InNi2Tm2 (P4/mbm)
functional: DFT-r2SCAN
conventional cell volume: 188.9 Å³
number of formula units Z: 2
volume per atom: 18.89 Å³

GaB5Sb2As4 (Cm)
functional: MACE-MPA-0 (machine-learned potential)
volume of the unit cell (Z = 2): 403.1 Å³

CdMg2F6 (R-3)
functional: r2SCAN+rVV10
volume of the conventional unit cell (hexagonal axes): 334.8 Å³
number of formula units Z: 3
volume per atom: 12.40 Å³

MoKrCl3 (P63/mmc)
functional: DFT-r2SCAN
conventional cell volume: 321.6 Å³
number of atoms in the cell: 10
volume per atom: 32.16 Å³

Zn3Hg2Se3 (Pmm2)
functional: r2SCAN+rVV10
unit cell volume (24 atoms): 570.5 Å³

Zn3Pt2MgLa2 (Cm)
functional: DFT-r2SCAN
unit-cell volume (16 atoms): 334.6 Å³

MgTaZn2 (P4/mmm)
functional: DFT-r2SCAN
volume of the unit cell: 64.48 Å³
number of atoms in the cell: 4

PbSi4C5 (R3m)
functional: SevenNet-l3i5 (machine-learned potential)
cell volume V (hexagonal axes, Z = 3): 356.0 Å³
volume per atom: 11.87 Å³

Ga3Ba7O2 (Cmmm)
functional: DFT-r2SCAN
cell volume V: 758.0 Å³
number of atoms in the cell: 24

CrCsN2 (Fd-3m)
functional: DFT-r2SCAN
cell volume (32 atoms): 550.1 Å³
volume per atom: 17.19 Å³

alpha-caesium lead triiodide
functional: DFT-PBEsol
cell volume (5 atoms): 245.5 Å³
volume per atom: 49.10 Å³

CdPt5 (P4/mmm)
functional: DFT-r2SCAN
unit-cell volume (Z = 1): 95.04 Å³